{"formula": "Bi3AlSe6", "sg": "Cmc2_1, no. 36", "xc": "r²SCAN+rVV10", "cell volume [Å³]": 1108, "number of atoms in the cell": 40}
{"formula": "RbRa4BaAg2", "sg": "P4/mmm", "xc": "r²SCAN+rVV10", "cell volume [Å³]": 421.0, "number of atoms in the cell": 8}
{"formula": "Ga2IrO5", "sg": "P2_1/c, no. 14", "xc": "r2SCAN meta-GGA", "cell volume [Å³]": 638.7, "number of atoms in the cell": 64}
{"formula": "Bi4AlGa3O12", "sg": "P2, no. 3", "xc": "r2SCAN meta-GGA", "cell volume (20 atoms) [Å³]": 276.5}
{"formula": "TaWCoRu5", "sg": "Immm, no. 71", "xc": "DFT-LDA", "cell volume (Z = 2) [Å³]": 215.3, "volume per atom [Å³]": 13.46}
{"formula": "ordered Al0.5In0.5N", "sg": "Cm, no. 8", "xc": "DFT (PBE)", "cell volume [Å³]": 313.5, "number of atoms in the cell": 24, "volume per atom [Å³]": 13.06}
{"formula": "In3AlNP3", "sg": "P3m1", "xc": "DFT (PBEsol)", "cell volume (8 atoms) [Å³]": 171.9, "volume per atom [Å³]": 21.49}
{"formula": "Ti6O", "sg": "P-31m, no. 162", "xc": "DFT (PBEsol)", "cell volume (7 atoms) [Å³]": 103.7, "volume per atom [Å³]": 14.81}
{"formula": "spinel CuZr2S4", "xc": "r2SCAN meta-GGA", "cell volume (Z = 8) [Å³]": 1126, "volume per atom [Å³]": 20.11}
{"formula": "Mg8NiRh3", "sg": "C2/m, no. 12", "xc": "r2SCAN meta-GGA", "cell volume [Å³]": 404.6, "number of atoms in the cell": 24}
{"formula": "BeCu3O4", "sg": "P-43m, no. 215", "xc": "N12", "cell volume (Z = 1) [Å³]": 78.61}
{"formula": "ZrHfTiGeO8", "sg": "Pm, no. 6", "xc": "r2SCAN meta-GGA", "cell volume [Å³]": 220.0, "number of formula units Z": 1}